With r2SCAN+U, we obtain for CsRa2Ni2F9 in R3m a mean electron effective mass of 13.00 electron masses.

Calculations on Ni₂ScAsO₆ in R3 with PBEsol+U yield a largest spin moment on one atom of 1.717 μB.

Calculations on Os₄Ca₃Si₄ in I4/mmm with r²SCAN yield a mean surface energy of the equilibrium shape of 0.93 J/m², a share of the equilibrium shape on its main form of face of 64 %, a flatness of the equilibrium shape of 3.72, an elongation of the equilibrium shape of 1, a sphericity of the equilibrium shape of 0.70 and a formation energy of a 5 nm particle of -0.368 eV per atom.

With r2SCAN+U, we obtain for CrBaAsO₆ in P312 (at 600 K) a lattice thermal conductivity of 2.6 W/(m K), an isotopically pure lattice thermal conductivity of 2.6 W/(m K), a lattice thermal conductivity in 100 nm grains of 2.3 W/(m K), a lattice thermal diffusivity of 0.95 mm²/s, an isochoric heat capacity of 2.78 MJ/(m³ K) and a heat capacity weighted anharmonic linewidth percent of frequency of 5.3.

Calculations on Al₄FeSm in P2₁/m (gap: HSE06, wavelength: 193, period: 100, width: 30, height: 150) with r2SCAN, with independent particles yield a film's refractive index n at 193 nm of 1.06 and a film's extinction coefficient k at 193 nm of 2.38.

With r²SCAN, we obtain for CsCa(N3)3·H2O in P-1 an elastic constant (C45) of -1.1 GPa, an elastic constant (C46) of -1.3 GPa and an elastic constant (C56) of 1.5 GPa.

With r²SCAN, we obtain for the CuY₂O₄ (111) surface in Cmce a surface energy of 1.3 J/m².

With r²SCAN, we obtain for InCu₂Y₂ in P4/mbm an interband ε2 (0.5 eV) of 49, an interband ε2 (0.75 eV) of 31, an interband ε2 (1 eV) of 34, an interband ε2 (1.25 eV) of 27, an interband ε2 (1.5 eV) of 16 and an interband ε2 (2 eV) of 14.

With r²SCAN, we obtain for Fr(O2)4 in Immm a magnetisation of 0.077 T.

With GGA-PBEsol, we obtain for Na₂TeF₆ in P3̄1m a shear modulus (Hill average) of 19.19 GPa, a Young's modulus (Hill average) of 49.53 GPa, an elastic constant C11 of 58.75 GPa, an elastic constant C12 of 25.12 GPa and an elastic constant C13 of 32.78 GPa.

Calculations on a random alloy of Mo0.25W0.75O3 in P21/c with HSE yield a computed band gap of 2.9 eV.

With HISS, we obtain for C₆H₅BrN₂ in P1̄ a computed smallest direct gap of 3.476 eV.

With r²SCAN, we obtain for BaMgC₂O₆ in R3̄m a mean electron effective mass of 0.92 electron masses.

With r2SCAN+rVV10, we obtain for SnLa₂As₄ in P4̄m2 a mean Bader basin volume (La) of 22.0 Å³, a mean Bader basin volume (Sn) of 27.7 Å³ and a mean Bader basin volume (As) of 27.7 Å³.

Calculations on In5Br3Cl2 in C2/m with r2SCAN+rVV10 yield a hole mass (along b) of 0.26 m_e, a hole mass (at 25° from the normal to the ab plane) of 0.27 m_e and a hole mass (at 6° from [10−1]) of 0.36 m_e.

Calculations on Al incorporated on the Ge sublattice (Al_Ge) in Ca₂Ge₇O₁₆ in P4̄b2 (site 4g at 0.37 0.87 0) with HSE yield a transition level above valence band (0/-1) of 1.07 eV and a transition level below conduction band (0/-1) of 4.03 eV.

With r²SCAN, we obtain for Ni₃Ho₂Si₅ in Ibam a states at the Fermi level per eV per atom of its element (Ho 5d) of 0.28, a states at the Fermi level per eV per atom of its element (Ni 3d) of 0.25 and a states at the Fermi level per eV per atom of its element (Si 3p) of 0.16.

With HSE, we obtain for PtEu₂BaO₅ in P4̄b2 a computed least direct gap of 1.67 eV.

With r2SCAN+DMFT at 600 K with a fixed double counting, paramagnetic, from the conductivity under 0.5 eV, we obtain for hexagonal Mn₅Si₃ (double counting: fixed, bands: r2scan, kelvin: 600, wavelength: 5000) a plasma energy of the conductivity under 0.5 eV by DMFT of 3.61 eV.

With r²SCAN, we obtain for LaScCu2 in P4/mmm a states at the Fermi level of 0.75 per eV per atom.

Calculations on antisite Ag on the Sn sublattice (Ag_Sn) in SnAg₂GeS₄ in Pmn2₁ (in the growth that favours it most) with r2SCAN with HSE06 band edges yield a formation energy with Fermi level at valence band top (charge 0) of 1.08 eV, a formation energy with Fermi level at valence band top (charge -1) of 1.16 eV, a formation energy with Fermi level at valence band top (charge -2) of 3.31 eV and a formation energy with Fermi level at valence band top (charge -3) of 4.91 eV.

With r²SCAN, we obtain for ScErO₂Te in P2₁/m a nearest neighbours (Sc–O) of 2.05 Å, a nearest neighbours (Er–O) of 2.21 Å and a nearest neighbours (Sc–Te) of 3.00 Å.

With r²SCAN, we obtain for Zn₂MnSc₈ in C2/m a shear modulus of 30.6 GPa, a Young's modulus of 79.0 GPa, a Poisson ratio of 0.29, a density of 3.84 g/cm³, a hydrostatic bulk modulus of 62.2 GPa and a universal anisotropy index of 1.2.

With r²SCAN, we obtain for ZnCdMg₁₄O₁₆ in P4/mmm an energy above hull of 37 meV/atom, a cohesive energy of 4.99 eV/atom and a density of 4.17 g/cm³.

With GGA-PBEsol, we obtain for AlV₄MgC₂ in P6̄m2 an elastic constant C33 of 265.3 GPa, an elastic constant C44 of 97.07 GPa, a Poisson's ratio (Hill average) of 0.206, a longitudinal speed of sound in a polycrystal of 7.887 km/s, a transverse speed of sound in a polycrystal of 4.800 km/s and an elastic Debye temperature of 683.0 K.

With r2SCAN shifted to the HSE06 gap, we obtain for RbBi₂SeO₃F₅ in P2₁/c a refractive index at 589 nm (at 28° from a) of 1.85, a refractive index at 589 nm (along b) of 1.92 and a refractive index at 589 nm (at 29° from c) of 1.92.

Calculations on perovskite ScNdO₃ with r²SCAN yield a rms displacement along one axis at 0 K (Nd) of 0.033 Å, a rms displacement along one axis at 0 K (Sc) of 0.039 Å and a rms displacement along one axis at 0 K (O) of 0.057 Å.

Calculations on neutral antisite Mg on the Cu sublattice (Mg_Cu) in CuPdMg₃ in Cmcm (30-atom cell) with GGA-PBEsol yield a density of states within about 0.4 eV of the Fermi level of 0.322 states/eV per atom.

Calculations on Hf2Ta2O9 in Amm2 (temperature: 300, grain: 20) with HSE yield a lattice thermal conductivity in its best direction at 300 K by the Boltzmann equation in HSE06 of 15.37 W/(m K), a mean lattice thermal conductivity with one isotope of each element at 300 K by the Boltzmann equation in HSE06 of 10.75 W/(m K), a share of the heat-carrying phonons' scattering that is by four-phonon collisions at 300 K by the Boltzmann equation in HSE06 of 10.0 %, a free path beyond which half of the heat is carried at 300 K by the Boltzmann equation in HSE06 of 23.9 nm, a lattice thermal conductivity along a at 300 K by the Boltzmann equation in HSE06 of 12.08 W/(m K) and a lattice thermal conductivity along b at 300 K by the Boltzmann equation in HSE06 of 4.75 W/(m K).

Calculations on p-type conduction in Ga₂Sr₃N₄ in Pnna with r2SCAN + SOC yield a Seebeck coefficient at 600 K (doping 1e+18 per cm³) of 811 μV/K, a Seebeck coefficient at 600 K (doping 1e+19 per cm³) of 613 μV/K, a Seebeck coefficient at 600 K (doping 1e+20 per cm³) of 415 μV/K and a Seebeck coefficient at 600 K (doping 1e+21 per cm³) of 217 μV/K.

With r²SCAN, we obtain for AgGa2Al3 in C2/m a permittivity at 633 nm (ε1) of -40 and a permittivity at 633 nm (ε2) of 32.

Experimentally, CuSO4 (CuSO4 type, Pnma) has an ordered moment of 0.8 μB (for Cu, neutron diffraction). Calculations on CuSO₄ in P2₁/m with HSE yield a sizes of the largest moments within atomic spheres (Cu) of 0.74 μB.